First-principles data

We ran r2SCAN on Sc₂NbVO₈ (space group I-4m2, tetragonal) and found that its heat of formation is -3.20 eV per atom.
We ran r²SCAN+rVV10 on Ba2CaPd4Sb3 (space group P-4m2) and found that its heat of formation is -0.92 eV per atom.
We ran TM on Zr₄N (space group Pm-3m, cubic) and found that its heat of formation is -0.78 eV per atom.
We ran r²SCAN+rVV10 on Hf₂Ir (space group I4/mcm, tetragonal) (remark: doubtful: it includes the strain energy of another functional's geometry) and found that its heat of formation is -0.78 eV per atom.
When BiMnNbO₅ (space group P-1, triclinic) is calculated with r²SCAN+U, the heat of formation is -2.26 eV per atom.
We ran RPA@r²SCAN on PtPdSi₄ (space group R-3m, rhombohedral) and found that its heat of formation is -0.22 eV per atom.
We ran r2SCAN on W2GaC (space group R3m) and found that its heat of formation is 0.08 eV per atom.
When Ta₈Fe (space group I4/mmm, tetragonal) is calculated with r2SCAN, the heat of formation is 0.02 eV per atom.
When BaRuPb₂O₆ (space group R-3, rhombohedral) is calculated with r2SCAN, the heat of formation is -1.50 eV per atom.
When Y₂AgGa₃ (space group P3m1, trigonal) is calculated with r2SCAN, the heat of formation is -0.65 eV per atom.
We ran r2SCAN on Zr₄IrCu₃ (space group R-3m, rhombohedral) and found that its heat of formation is -0.36 eV per atom.
When AuTh4Se3 (space group I4/mmm) is calculated with r²SCAN+rVV10, the heat of formation is -1.51 eV per atom.
We ran r2SCAN on Zr₅GaSb₂ (space group I4/mcm, tetragonal) and found that its heat of formation is -0.80 eV per atom.
We ran SevenNet-0 (machine-learned potential) on In₄BSb₅ (space group R3m, rhombohedral) and found that its heat of formation is 0.14 eV per atom.
We ran r²SCAN+rVV10 on Sn₃SbAs₂ (space group P-3m1, trigonal) and found that its heat of formation is -0.05 eV per atom.
When YMgPt₂P₂ (space group P6₃/mmc, hexagonal) is calculated with r2SCAN, the heat of formation is -1.18 eV per atom.